Computed values

formula & space group & method & magnitude of the valence-band spin splitting [meV] & linear-in-k valence-band spin-splitting parameter [eV Å] & conduction band spin-splitting energy [meV] & spin-splitting parameter α of the conduction band [eV Å] \\
\hline
K2Li2P2O7 & C2/c, monoclinic & r²SCAN + spin-orbit coupling & 0.00 & 0.00 & 0.00 & 0.00 \\
C6H3OP & Pnma, orthorhombic & r²SCAN + spin-orbit coupling & 0.00 & 0.00 & 0.00 & 0.00 \\